compound	symmetry	case	functional	remark	result
Ca₂Pt₄Zn₃Ga	P-4m2	-	r2SCAN meta-GGA	-	calculated band gap 0.00 eV
Cu₂HgSiTe₂S₂	C2	substitutional nitrogen impurity at the tellurium site (N_Te), in the growth limit that most favours this defect	r2SCAN with HSE06 band edges	-	formation energy with Fermi level at valence band top (charge 0) 3.70 eV; formation energy with Fermi level at valence band top (charge -1) 3.72 eV
PbNiC₂O₆	R-3m	P = 5 GPa	vdW-DF2	-	largest spin moment on one atom 1.640 μB
MnNi₁₄Ir	Amm2	-	r2SCAN meta-GGA	-	magnetisation 0.93 T; spin polarisation at Fermi level -65 %
Ba8PdPt2Au	P2/m	-	r2SCAN meta-GGA	-	shear modulus 8.9 GPa; Young's modulus 23.4 GPa; Poisson ratio 0.32; density 5.47 g/cm³; hydrostatic bulk modulus 21.4 GPa; universal anisotropy index 0.86
Ti3WB4	Pm	-	r2SCAN meta-GGA	-	states at the Fermi level per eV per atom of its element (Ti 3d) 0.68; states at the Fermi level per eV per atom of its element (W 5d) 0.64; states at the Fermi level per eV per atom of its element (B 2p) 0.069
Ca₂NiMnO₆	P312	T = 300 K	r2SCAN+U	-	lattice thermal conductivity (a) 6.8 W/(m K); lattice thermal conductivity (b) 6.8 W/(m K); lattice thermal conductivity (c) 36 W/(m K)
In₅As₃Sb₂	R3m	-	PET-OMAD-S (machine-learned potential)	-	formation energy -0.13 eV/atom
In₃Si₂₃	Pm-3n	-	r2SCAN meta-GGA	-	nearest neighbours (Si–Si) 2.32 Å; nearest neighbours (In–Si) 3.43 Å
LaRu₂Zn₂C	P4/mmm	substitutional silicon impurity at the carbon site (Si_C), 1-in-4 replacement	r2SCAN meta-GGA	-	substitution energy -0.33 eV
α-Ta2C	P-3m1	-	r2SCAN with spin–orbit coupling	The undoped crystal's own electrons and holes change the coefficient by 10 μV/K or more up to 10²¹ per cm³ at 300 K, up to 10²¹ at 600 K and up to 10²¹ at 900 K, and the second set's often at heavier doping and lower temperature too. Those values, of which some even have their sign reversed, hang on the overlap, and on giving electrons and holes the same relaxation time. r2SCAN can close a real gap. HSE06 gives these bands no gap	undoped carriers of each sign (300 K) 9.6e+20 per cm³; undoped carriers of each sign (600 K) 1e+21 per cm³; undoped carriers of each sign (900 K) 1.1e+21 per cm³
KZn₄(BO₃)₃	P2/c	T = 300 K	r2SCAN meta-GGA	-	frequency below which heat is carried (50%) 45 cm-1; frequency below which heat is carried (90%) 166 cm-1
OsO2 on GaN(10-10)	-	-	r2SCAN with HSE06 band edges	this method failed its lab check	electron barrier 0.91 eV; hole barrier 2.24 eV
SrZnIn3	I4mm	-	r2SCAN meta-GGA	-	quadrupole coupling size (Zn) 6.72 MHz; highest NQR line (Zn) 2.01 MHz
C₂H₇N₃S₂	P-1	-	HSE06+D3	-	mean electron effective mass 1.99 m_e
Mg(NO₃)₂·6H₂O	P2₁/c	-	r2SCAN+rVV10	-	gap slope with pressure 12.6 meV/GPa; calculated gap slope with log volume -0.27 eV; calculated least direct gap slope with log volume -0.57 eV; hydrostatic bulk modulus 21.8 GPa
NaHoNiWO6	P21	-	r2SCAN+U	-	net moment without 4f moments 0.00 μB per formula unit
Hg₃Zn₂Te₅	I-4m2	+1.2% uniaxial deformation along [001]	r2SCAN meta-GGA	-	lowest optical phonon at the zone centre (negative if imaginary) 16.35 cm⁻¹
Ta4GeB	P4/mcc	-	r2SCAN meta-GGA	-	nearest neighbours (Ta–B) 2.43 Å; nearest neighbours (Ge–Ge) 2.52 Å
HfNbO4	I41md	-	r2SCAN meta-GGA	-	cohesive energy with spin-orbit coupling 7.17 eV/atom
Y₂InGe	P2₁/m	-	r2SCAN meta-GGA	-	resistivity times mean free path along worst axis 53.5 ×10⁻¹⁶ Ω m²
La₂MgTe₄	I-42d	-	r2SCAN+rVV10	-	mean electron effective mass 0.77 m_e
α-SeO₂(100)/orthorhombic SrCaSi(001) interface	-	-	r2SCAN+rVV10	-	work of separation 4.39 J/m²; shortest distance across 2.14 Å; interface dipole 4.02 eV
Ti4MnCo5	P4/mmm	-	r2SCAN meta-GGA	-	electrons per atom (filled shells, Ti 3d) 2.9; band centre from the Fermi level (filled shells, Ti 3d) -2.39 eV; electrons per atom (filled shells, Mn 3d) 5.7; band centre from the Fermi level (filled shells, Mn 3d) -2.37 eV; electrons per atom (filled shells, Co 3d) 7.8; band centre from the Fermi level (filled shells, Co 3d) -2.48 eV
Ca₂FeNpO₆	P-1	-	HSE06 hybrid DFT	-	sizes of the largest moments within atomic spheres (Fe) 3.35 μB; sizes of the largest moments within atomic spheres (Np) 1.13 μB
CeMn2SnO6	R3	-	r2SCAN+U shifted to the HSE06 gap	-	calculated onset above band gap 0.15 eV; onset of direct absorption at 10 per μm 2.70 eV; direct absorption at 589 nm 0.00 per μm; efficiency of an ideal solar cell 0.5 μm thick by direct absorption 10.3 %
Ta₃Fe₅B₂	P4/mbm	-	r2SCAN meta-GGA	-	electrons per atom (filled shells, Ta 5d) 4.0; band centre from the Fermi level (filled shells, Ta 5d) -3.10 eV; electrons per atom (filled shells, Fe 3d) 6.9; band centre from the Fermi level (filled shells, Fe 3d) -2.25 eV; electrons per atom (filled shells, B 2p) 2.7; band centre from the Fermi level (filled shells, B 2p) -4.41 eV
CaSb10O10S6	C2/c	O on S's site, site 8f at 0.17 0.07 0.31	r2SCAN with HSE06 band edges	further charges may be stable; The perfect crystal gains by a distortion that a defect or a carrier set off in another calculation, so it is probably unstable at 0 K, and these numbers are for the undistorted form	transition level above valence band (+1/0) 0.29 eV; transition level below conduction band (+1/0) 2.21 eV
TaBe12	I4/mmm	-	r2SCAN meta-GGA	-	electrons per atom (filled shells, Ta 5d) 3.9; band centre from the Fermi level (filled shells, Ta 5d) -2.63 eV
SrAu2In	R-3m	-	r2SCAN meta-GGA	-	calculated band gap with spin-orbit coupling 0.00 eV
Zr5Zn3	P4/mmm	-	r2SCAN meta-GGA	-	mean interband ε2 from 800 to 2500 nm 33
C₁₉H₈AuCl₁₀Tl	P-1	-	r2SCAN+rVV10	-	electrons per atom (filled shells, Tl 6s) 2.0; band centre from the valence band top (filled shells, Tl 6s) -3.94 eV; electrons per atom (filled shells, Tl 6p) 0.7; band centre from the valence band top (filled shells, Tl 6p) -3.03 eV; electrons per atom (filled shells, Au 5d) 9.5; band centre from the valence band top (filled shells, Au 5d) -2.27 eV